gallium selenide (C2/m, No. 12), gallium vacancy, most favourable growth environment for this defect, position 4i, (x, y, z) = (0.25, 0, 0.7) / r2SCAN+rVV10 with HSE06 band edges (remark: further charges may be stable) / energy of defect formation with the Fermi level at the gap centre: 1.28 eV
RhMn2Hf3 (P4/mmm, No. 123) / r²SCAN / N(EF): 0.65 per eV per atom
ZnZr2Hf (Cmcm, No. 63) / r²SCAN / theoretical band gap: 0.00 eV
Sc4TiAl5 (P4/mmm) / r²SCAN (remark: metallic, and in good metals electrons carry most of the heat) / ratio of bulk to shear moduli (K/G): 1.91 / longitudinal sound velocity vL: 6.71 km s⁻¹ / speed of sound (transverse waves): 3.72 km s⁻¹ / average sound velocity: 4.15 km s⁻¹ / ΘD: 466 K / κph,min: 1.1 W m-1 K-1
Co2TaB2 (I4/mmm, No. 139) / r²SCAN / interband contribution to ε2 at 0.5 eV: 61 / interband contribution to ε2 at 0.75 eV: 32 / interband contribution to ε2 at 1 eV: 24 / interband contribution to ε2 at 1.25 eV: 27 / interband contribution to ε2 at 1.5 eV: 24 / interband contribution to ε2 at 2 eV: 22
CuBaP (I4_1md, No. 109) / r²SCAN / per-atom electron population of the occupied Ba(5p) states: 6.0 / occupied Ba 5p band centre relative to the VBM: -13.16 eV / per-atom electron population of the occupied Cu(3d) states: 9.8 / occupied Cu 3d band centre relative to the VBM: -2.74 eV / per-atom electron population of the occupied P(3p) states: 4.7 / occupied P 3p band centre relative to the VBM: -2.23 eV
BiKP4O12 (P2_1, No. 4) / r²SCAN / EFG Vzz (K): -2.34 ×10²¹ V/m² / EFG asymmetry parameter η at the K site: 0.94 / magnitude of the K quadrupole coupling constant: 3.41 MHz / highest K NQR frequency: 1.94 MHz / EFG Vzz (Bi): 4.77 ×10²¹ V/m² / EFG asymmetry parameter η at the Bi site: 0.61
BaGa2Si2O8 (C2/c), interstitial O, in the growth that favours it most / r2SCAN with HSE06 band edges / defect formation energy ΔHD,q (q = +2, EF = EV): 1.08 eV / defect formation energy ΔHD,q (q = +1, EF = EV): 1.41 eV / defect formation energy ΔHD,q (q = 0, EF = EV): 2.80 eV / defect formation energy ΔHD,q (q = -1, EF = EV): 5.80 eV / defect formation energy ΔHD,q (q = -2, EF = EV): 9.36 eV
silica (R-3, No. 148), n-type carriers / HSE06 + SOC / S at carrier concentration 1e+18 cm⁻³ and T = 600 K: -521 uV/K / S at carrier concentration 1e+19 cm⁻³ and T = 600 K: -325 uV/K / S at carrier concentration 1e+20 cm⁻³ and T = 600 K: -144 uV/K
Ca4P2Te (Fd-3m) / r2SCAN+rVV10 shifted to the HSE06 gap / α at 589 nm (direct transitions only): 0.00 per μm / ideal PCE at 0.5 μm absorber thickness (direct transitions only): 6.1 %
CuNiRhSc (F-43m, No. 216) / HSE06 / lowest optical phonon frequency at Γ (imaginary shown as negative): 151.2 cm⁻¹
C26H12Se8 (P-1, No. 2) / TM / conduction-band effective mass: 3.20 m_0
MgGa2SiO6 (I4/m) / MS-PBEl / volume: 9.8 Å³/atom
Pt9TiMg2 (P4/mmm, No. 123) / r²SCAN / theoretical band gap: 0.00 eV
cubic ThP(100) on top of tetragonal Mo2N(001) / r2SCAN+rVV10 / ideal work of separation (W_sep): 2.67 J/m2 / smallest cross-interface atomic separation: 2.41 Å / CPD: -0.869 eV
Co2Al (P-3m1) / r²SCAN / magnetic moment per atom: 0.96 μ_B/atom